Computed values

Formula & Space group & Functional & Result \\
\hline
RhNb$_4$Ta$_4$ & I4/mmm & DFT (r2SCAN) & mean atoms-in-molecules (AIM) basin volume for Ta 17.4 Å³; mean atoms-in-molecules (AIM) basin volume for Nb 16.8 Å³; mean atoms-in-molecules (AIM) basin volume for Rh 19.8 Å³ \\
PdCo$_5$Ti$_6$ & Immm & DFT (r2SCAN) & mean atoms-in-molecules (AIM) basin volume for Ti 10.0 Å³; mean atoms-in-molecules (AIM) basin volume for Co 16.9 Å³; mean atoms-in-molecules (AIM) basin volume for Pd 20.8 Å³ \\
IrLa$_3$Ca & C2 & DFT (r2SCAN) & mean atoms-in-molecules (AIM) basin volume for Ca 19.3 Å³; mean atoms-in-molecules (AIM) basin volume for La 38.9 Å³; mean atoms-in-molecules (AIM) basin volume for Ir 38.8 Å³ \\
Sn$_2$BaS$_5$ & Pccn & r2SCAN+rVV10 & mean atoms-in-molecules (AIM) basin volume for Ba 26.3 Å³; mean atoms-in-molecules (AIM) basin volume for Sn 16.4 Å³; mean atoms-in-molecules (AIM) basin volume for S 28.7 Å³ \\
Zn$_2$Pd$_9$Nb & P4/mmm & DFT (r2SCAN) & mean atoms-in-molecules (AIM) basin volume for Nb 12.4 Å³; mean atoms-in-molecules (AIM) basin volume for Pd 15.8 Å³; mean atoms-in-molecules (AIM) basin volume for Zn 11.5 Å³ \\
ZnSrSbI & R$\bar{3}$m & r2SCAN+rVV10 & mean atoms-in-molecules (AIM) basin volume for Sr 20.1 Å³; mean atoms-in-molecules (AIM) basin volume for Zn 18.2 Å³; mean atoms-in-molecules (AIM) basin volume for Sb 39.8 Å³; mean atoms-in-molecules (AIM) basin volume for I 53.7 Å³ \\
Fe$_9$ZrY$_2$ & R$\bar{3}$m & DFT (r2SCAN) & mean atoms-in-molecules (AIM) basin volume for Y 14.8 Å³; mean atoms-in-molecules (AIM) basin volume for Zr 15.6 Å³; mean atoms-in-molecules (AIM) basin volume for Fe 15.3 Å³ \\
Fe2Rh3Pd2 & Cmmm & DFT (r2SCAN) & mean atoms-in-molecules (AIM) basin volume for Fe 10.5 Å³; mean atoms-in-molecules (AIM) basin volume for Rh 14.6 Å³; mean atoms-in-molecules (AIM) basin volume for Pd 16.6 Å³ \\